First-principles data

Ba2YPaO6 (space group Fm-3m, no. 225) by HSE06 => volume of the unit cell 676.0 Å³, number of formula units Z 4, volume per atom 16.90 Å³